Calculated properties

formula	symmetry	system	theory	remark	result
GdScCu4	P21/m	-	r²SCAN	-	D(E) averaged from about 0.4 eV below to about 0.4 eV above EF 0.629 states/eV per atom; spin polarization near the Fermi level 2.16 %; maximum site-projected spin moment 6.895 μB
Sc3AuAl3Si2	P-62m	-	r²SCAN	-	resistivity × MFP, worst axis 36.3 ×10⁻¹⁶ Ω m²
Sc3NiIr	Pmmn	-	r²SCAN	-	ε2^inter(0.5 eV) 56; ε2^inter(0.75 eV) 31; ε2^inter(1 eV) 26; ε2^inter(1.25 eV) 25; ε2^inter(1.5 eV) 24; ε2^inter(2 eV) 19
Ag2PdGaF6	P-1	-	r²SCAN	-	4d-projected electron count per Ag site in the occupied bands 9.9; barycentre of the filled part of the Ag 4d band referenced to the valence band edge Ev -1.98 eV; 4d-projected electron count per Pd site in the occupied bands 8.9; barycentre of the filled part of the Pd 4d band referenced to the valence band edge Ev -1.12 eV; 4s-projected electron count per Ga site in the occupied bands 0.4; barycentre of the filled part of the Ga 4s band referenced to the valence band edge Ev -8.01 eV
Co2ZnGa	I4/mmm	-	r²SCAN	-	highest spin moment in any atom-centred sphere 1.16 μB
K2BaTa2O7	I4/mmm	on the lattice of K2SrTa2O7	r²SCAN	-	static k value 30.2
Yb4Ni6Al23	C2/m	-	r²SCAN	-	DOS at the Fermi level (SOC included) 0.57 per eV per atom
Mg14MnFeO16	P4/mmm	-	r2SCAN+U	-	hull distance 13 meV per atom; mass density 3.87 g/cm^3
LaCrSnO6	P-31c	-	r2SCAN + SOC	-	Cr orbital moment for magnetization along the c axis -0.008 μB; Cr orbital moment for magnetization along [1 −1 0] -0.029 μB
Mg2Ag5Ga4	P-1	-	r²SCAN	-	main component Vzz of the EFG tensor at Mg 0.69 ×10²¹ V/m²; (Vxx − Vyy)/Vzz at the Mg site 0.92; absolute value of eQV_zz/h at the magnesium nucleus 3.31 MHz; highest zero-field quadrupole resonance frequency of the Mg nuclei 0.886 MHz
MgScGa2	P4/mmm	-	r²SCAN	without LO-TO splitting	maximum zone-center phonon frequency (no LO-TO splitting) 306 cm⁻¹
BaTe5	Cmmm	-	r2SCAN+rVV10	-	density of states at the Fermi level 0.48 per eV per atom
Mg4RhZn	I4/mcm	-	r²SCAN	-	orbital-resolved DOS at EF for Rh 4d (eV⁻¹ per Rh atom) 0.48; orbital-resolved DOS at EF for Zn 3d (eV⁻¹ per Zn atom) 0.008
Zn2GaTaN4	Pmn21	-	r2SCAN + SOC	-	spin splitting ΔEVB 3 meV; conduction-band spin splitting 0.00 meV
Li2SrCeF8	I-4	-	r²SCAN	-	volume 13.1 Å³/atom
MgHgO2	R-3m	-	PBEsol	-	conduction-band effective mass 0.41 m_0
AlH3	Cmcm	neutral H vacancy (site 4 of 4), 72-atom cell	vdW-DF	-	total spin moment per cell 1 μB; maximum site-projected spin moment 0.275 μB
Al4CO4 (aluminum tetraoxycarbide)	Cmc21	Al 2p3/2 core electrons	HSE06	-	electron binding energy with the valence band edge Ev taken as zero 71.32 eV
Im-3m Li(100) on I41md NbP(001)	-	-	r2SCAN+rVV10	-	shortest nearest-neighbor distance across the interface 2.44 angstrom
BaHfAs2O8	C2/m	at 16 GPa	HSE06+BSE	-	Eb (lowest direct exciton) 0.742 eV; photon energy of the first optically allowed exciton resonance 4.972 eV; real part of the complex refractive index at 589 nm with excitonic effects 1.968
ScGa	Cmcm	-	r²SCAN	-	width of the energy range where the principal components of Re ε differ in sign 0.00 eV; mean imaginary part of the interband dielectric function from 800 to 2500 nm 26
Y6CdSi2S14	P3	-	HSE06	-	theoretical energy band gap 2.95 eV
Cs2KNpCl6	R-3m	-	r2SCAN+U	-	absolute local spin moment on Np including SOC 3.56 μB; net spin magnetisation including spin-orbit coupling 3.88 μB per formula unit
Sr7PdGa16Te16Se16	C2	(10-1) surface plane	r²SCAN	-	surface energy γ 0.42 J m-2
super-tetragonal bismuth ferrite	-	-	r2SCAN+U	-	theoretical lowest direct bandgap 2.38 eV; theoretical energy gap including spin-orbit interaction 1.83 eV
Ba3Sb2O	Pbam	neutral v_Ba defect, site 4g at 0.03 0.17 0, Ba-rich	r2SCAN+rVV10	-	energy of formation 4.15 eV
LiBaScAs2	I-4m2	-	MACE-MPA-0 (machine-learned potential)	-	formation energy per atom -1.09 eV per atom
KLi3Mn4F12	Im-3	-	r2SCAN+U	-	closest Li–F contact distance 1.97 angstrom; closest Mn–F contact distance 2.12 angstrom; closest K–F contact distance 2.82 angstrom
NiPt2O6	P-31m	-	HSE06	-	theoretical bandgap Eg for a single spin orientation 3.32 eV
Al2BAs3	Imm2	(010) surface plane, 11.4 Å film	WC	-	surface ionization potential (IP) 4.61 eV
Al2GeO4F2	Pnma	-	r²SCAN	-	phonon thermal conductivity κph in the direction where it is highest, from the Boltzmann equation with r2SCAN at 300 K 22.31 W/mK
RbNiNpSe3	P21/m	-	r2SCAN+rVV10	-	mean Bader basin volume V_Bader of Rb 27.6 Å³; mean Bader basin volume V_Bader of Ni 13.7 Å³; mean Bader basin volume V_Bader of Np 20.8 Å³; mean Bader basin volume V_Bader of Se 34.8 Å³